First-principles data

[DFT-PBEsol] NaGaCl3Br (P1): vt (polycrystal) = 1.047 km s⁻¹, elastic-constant Debye temperature TD = 112.5 K
[r²SCAN+rVV10 with HSE06 band edges] antifluorite Na2Se, selenium interstitial, in the growth that favours it most (remark: further charges may be stable): defect formation energy at mid-gap = 1.19 eV
[PET-OMat-S (machine-learned potential)] B4AsP3 (P-43m, no. 215): modulus of rigidity (Hill average) = 140.1 GPa, polycrystalline Young's modulus (Hill) = 316.2 GPa, maximum zone-centre vibrational frequency of the computational cell = 778.4 cm⁻¹, enthalpy of mixing ΔH_mix from the F-43m end members BP and BAs = 13.96 meV/atom, Poisson's ratio (Hill) = 0.128, empirically estimated Vickers hardness = 21.16 GPa
[DFT-r2SCAN] Mn2IrS4 (P4122, no. 91): E_coh (SOC) = 4.32 eV/atom
[vdW-DF2] RbKPdCl4 (Pmmm, no. 47): formation enthalpy = -1.6 eV/atom
[DFT-r2SCAN] YP5 (P21/m, no. 11), at 600 K: grain-interior phonon thermal conductivity parallel to a at 100 nm grain size = 2.4 W/(m K), grain-interior phonon thermal conductivity parallel to b at 100 nm grain size = 3.9 W/(m K), single-grain lattice thermal conductivity κl (c axis, 100 nm grain) = 3.4 W/(m K)
[PBEsol+DMFT at 600 K, paramagnetic] TiVN2 (P2/c, no. 13), double counting: following, kelvin: 600: Eg (DMFT, paramagnetic) = 0.0 eV
[DFT-r2SCAN] NbRh2Hg (I4/mmm, no. 139), +2% biaxial strain in the (001) plane, other dimensions held: average nearest-neighbor distance ⟨dNN⟩ = 2.812 angstrom, shortest Nb–neighbor distance in the first coordination shell = 2.812 angstrom, first-shell Nb bond distance (max.) = 2.990 angstrom
[r²SCAN+rVV10] Fm-3m KI(100) on P42/ncm AuI(001): work of separation = 0.174 J/m^2, minimum distance across the interface d_min = 3.68 angstrom, interfacial dipole = 0.0450 eV
[r²SCAN+rVV10] a-Ta2O5-SiO2-HfO2 (35.2 mol% SiO2 and 23.9 mol% HfO2, balance Ta2O5) (remark: a learned potential made the glass): Cahill minimum lattice thermal conductivity at room temperature = 0.73 W/(m K), Cahill minimum lattice thermal conductivity κ_min at high temperature = 0.78 W/(m K), longitudinal sound velocity = 3.86 km s⁻¹, vT = 2.25 km s⁻¹
[r²SCAN shifted to the HSE06 gap] Li2Dy2HfS6 (C2/m, no. 12) (remark: 4f levels left out): optical absorption edge at 1 μm⁻¹ (direct transitions only) = 3.39 eV, calculated absorption onset energy minus bandgap = 0.72 eV, optical absorption edge at 10 μm⁻¹ (direct transitions only) = 3.68 eV, α_direct at λ = 589 nm = 0.00 per μm, photovoltaic efficiency limit of a 0.5 μm film from direct optical transitions = 1.5 %
[r²SCAN+rVV10] LiInThCl6 (P-31c, no. 163): n-type DOS effective mass = 25 m0, Nc at room temperature = 3.2e+21 cm⁻³, E_CB2 − E_CB1 = 0.00 eV, hole mass = 1.1 m0, hole DOS mass mdh = 1.1 m0, effective density of states in the valence band at room temperature = 2.7e+19 cm⁻³
[DFT-HSE06] wurtzite AlN, zinc dopant on an aluminum site complexed with a silicon dopant on an aluminum site: pair binding energy (> 0 is attractive) for Fermi energy at the valence band edge = 0.05 eV, pair binding energy (> 0 is attractive) for Fermi energy at mid-gap = 0.65 eV, pair binding energy (> 0 is attractive) for Fermi energy at the conduction band edge = 0.53 eV, pair binding energy (> 0 is attractive) for neutral pair from neutral constituents = 5.35 eV
[r²SCAN+rVV10] C26H26F6N8O6Si (P-1, no. 2): E_above_hull = 267 meV/atom, cohesive energy = 4.95 eV/atom, ρ = 1.69 g/cm^3
[r²SCAN+rVV10] La7SbAs5 (Cmcm, no. 63): shortest La–As bond length = 2.93 angstrom, shortest La–Sb bond length = 3.23 angstrom
[DFT-r2SCAN] 4H-Ge, +3.6% biaxial strain in the (11-20) plane, other dimensions held: lowest zone-centre optic mode frequency (negative when imaginary) = 52.39 cm⁻¹
[DFT-r2SCAN] maricite-type AgMgVO4: bulk/shear modulus ratio = 2.51, longitudinal wave speed cL = 5.78 km s⁻¹, shear sound velocity = 2.95 km s⁻¹, average sound speed v_avg = 3.30 km s⁻¹, TD = 430 K, amorphous limit of the lattice thermal conductivity = 1.2 W/(m K)
[DFT-PBEsol] Na2LiInBr2Cl4 (P1), +0.8% uniaxial strain along [100]: calculated smallest direct gap = 3.385 eV
[DFT-PBEsol] Ti2TaSb (P4/mmm): formation enthalpy = -0.4 eV/atom
[DFT-r2SCAN] Sc6Mg2O (Fm-3m, no. 225): unscreened free-electron (Drude) plasma energy = 2.56 eV, lowest plasmon energy = 3.70 eV, extent of the optically clear region above the plasmon energy = 0.00 eV, plasmonic FOM (−Re ε/Im ε) at 633 nm = 0.56, opaque-surface solar absorptance α_sol = 44 %, luminous transmittance T_lum for a 10 nm thin film = 42 %
[DFT-PBEsol] Li2BiSbTe4 (P2/m, no. 10) (remark: doubtful: two programs disagree under PBEsol): lowest zone-centre optic mode frequency (negative when imaginary) = 35.58 cm⁻¹
[r²SCAN+rVV10] Ba3Si2As4 (C2/c): single-crystal elastic constant C44 = 16.7 GPa, single-crystal elastic constant C55 = 18.7 GPa, single-crystal elastic constant C66 = 41.6 GPa, single-crystal elastic constant C15 = 1.8 GPa, single-crystal elastic constant C25 = -2.3 GPa, single-crystal elastic constant C35 = 5.5 GPa
[DFT-r2SCAN] Cu2Cr3TaS8 (Pmna, no. 53): E_above_hull = 0.0 meV/atom, cohesive energy = 4.53 eV/atom, ρ = 4.87 g/cm^3, DFT+SOC formation energy = -0.971 eV/atom
[r²SCAN+rVV10] B6P2AsSb3 (P3m1, no. 156): volume = 15 Å^3/atom